Simulation summary

When TlErS2 (0001) [R-3m] deposited on NaErS2 (0001) [R-3m] is calculated with r2SCAN+rVV10, the work of separation is 0.888 J m-2, the minimum interfacial distance is 3.01 Å and the interfacial dipole shift is 1.66 eV.

When lithium (110) bonded to B-terminated niobium diboride (0001) is calculated with r2SCAN+rVV10, the work of separation is 3.83 J m-2, the Wad (capped at 2γ_metal) is 1.10 J m-2, the wetting angle θ is 0 ° and the interfacial distance is 1.50 Å.

We ran r2SCAN+rVV10 on Fm-3m TaN(100) on P4/mmm CoPt(001) and found that its work of separation is 3.53 J m-2, its minimum interfacial distance is 2.60 Å and its contact potential difference Φ(film) − Φ(substrate) is -1.37 eV.

We ran r2SCAN+rVV10 on lead (110) [Fm-3m] deposited on Co2MnSn (110) [Fm-3m] and found that its work of separation is 1.58 J m-2, its minimum interfacial distance is 2.65 Å and its contact potential difference Φ(film) − Φ(substrate) is -0.672 eV.

When P63/mmc Zr(0001) on I4/mcm Ta2B(001), fit 4 is calculated with r2SCAN+rVV10, the work of separation is 4.60 J m-2, the minimum interfacial distance is 2.51 Å and the contact potential difference Φ(film) − Φ(substrate) is -1.10 eV.

We ran r2SCAN+rVV10 on Ca4As2O (001) [I4/mmm] deposited on Fe3Al2Si3 (001) [P-1] and found that its work of separation is 1.59 J m-2, its minimum interfacial distance is 2.48 Å and its interfacial dipole shift is -1.01 eV.

We ran r2SCAN+rVV10 on lutetium (0001) [P63/mmc] deposited on BaAg5 (0001) [P6/mmm] and found that its work of separation is 2.79 J m-2, its minimum interfacial distance is 2.94 Å and its contact potential difference Φ(film) − Φ(substrate) is -0.288 eV.

We ran r2SCAN+rVV10 on bismuth ferrite (11-20) [R3c] deposited on tricalcium tungstate (010) [P21/c] and found that its work of separation is 2.29 J m-2, its minimum interfacial distance is 1.87 Å and its interfacial dipole shift is 1.00 eV.